Calculated properties

Gd-V-Sn compound GdV6Sn6 (space group P6/mmm, hexagonal) | r²SCAN | unit cell volume (13 atoms): 249.2 Å³ | volume per atom: 19.17 Å³
BGaN4Y2 (space group Pmm2, orthorhombic) | rev-vdW-DF2 | unit cell volume (8 atoms): 104.7 Å³
ZnSnO2 (zinc tin oxide) (space group P4mm, tetragonal) | PBE+D3(BJ) | unit cell volume: 67.07 Å³ | number of formula units Z: 1
alpha-Ti (space group P63/mmc, hexagonal) | vdW-DF-cx | unit cell volume (2 atoms): 33.74 Å³
Ca4BiTe2Br (space group I4/mmm) | GAM | unit cell volume (Z = 2): 551.4 Å³ | volume per atom: 34.46 Å³
Sr2TiSnO6 (strontium titanium tin oxide) (space group I4/m, tetragonal) | GGA-PBE | unit cell volume (20 atoms): 259.6 Å³
ZrPt8 (space group I4/mmm) | r²SCAN | unit cell volume: 283.0 Å³ | number of formula units Z: 2
BaSrFe2O5 (space group C2) | r²SCAN+rVV10 | unit cell volume: 270.2 Å³ | number of formula units Z: 2
TiVO4 (titanium vanadium oxide) (space group Cmmm, orthorhombic) | r²SCAN+U | unit cell volume (Z = 2): 121.6 Å³
O4SbSc (space group I41/amd, tetragonal) | LDA | unit cell volume: 302.3 Å³ | number of atoms in the cell: 24
Bi2Te (bismuth telluride) (space group P-3m1, trigonal) | SevenNet-l3i5 (machine-learned potential) | unit cell volume (Z = 4): 431.0 Å³ | volume per atom: 35.92 Å³
Hg2SeTe3Zn2 (space group Pm, monoclinic) | GGA-PBEsol | unit cell volume: 238.0 Å³ | number of atoms in the cell: 8
Ag-Pt-Au compound AgPt3Au2 (space group C2, monoclinic) | EAM (force field) | unit cell volume (12 atoms): 187.4 Å³
MoC (space group P63/mmc) | SevenNet-l3i5 (machine-learned potential) | unit cell volume: 41.92 Å³ | number of formula units Z: 2
AuAlCl4 (space group C2/m) | PBE+D3(BJ) | unit cell volume: 276.4 Å³ | number of formula units Z: 2
RbTlS4 (rubidium thallium sulfide) (space group P4/nbm, tetragonal) | r²SCAN+rVV10 | unit cell volume: 302.6 Å³ | number of formula units Z: 2 | volume per atom: 25.22 Å³
HfTi3 (space group P4/mmm) | HSE06 | unit cell volume: 74.99 Å³ | number of formula units Z: 1
SrAl2NbO6 (strontium aluminum niobium oxide) (space group I-42m, tetragonal) | r²SCAN | unit cell volume: 199.8 Å³ | number of formula units Z: 2
Ir-Cu compound Ir3Cu7 (space group Cm, monoclinic) | GGA-PBEsol | unit cell volume (20 atoms): 246.6 Å³
TaNbO4 (space group Cmmm) | GGA-PBEsol | unit cell volume: 139.8 Å³ | number of formula units Z: 2
PbPtWO6 (lead platinum tungsten oxide) (space group P312, trigonal) | r²SCAN | unit cell volume: 127.6 Å³ | number of atoms in the cell: 9 | volume per atom: 14.18 Å³
Mn-Fe-Pt compound MnFePt6 (space group P4/mmm, tetragonal) | GGA-PBE | unit cell volume: 120.3 Å³ | number of formula units Z: 1 | volume per atom: 15.04 Å³
HfTaN2 (hafnium tantalum nitride) (space group Amm2, orthorhombic) | PET-OMat-S (machine-learned potential) | unit cell volume: 268.0 Å³ | number of atoms in the cell: 24
Mg-Zr-Sc-Sn compound MgZr5ScSn (space group Amm2, orthorhombic) | GGA-PBEsol | unit cell volume: 346.5 Å³ | number of atoms in the cell: 16